Computed values

Hf6NO (P-3, no. 147) by PET-MAD-S 1.6 (machine-learned potential) -> unit cell volume (24 atoms) 410.7 Å³, volume per atom 17.11 Å³
In2CaSiO6 (Cc, no. 9) by PET-OMAD-S (machine-learned potential) -> unit cell volume 519.5 Å³, number of formula units Z 4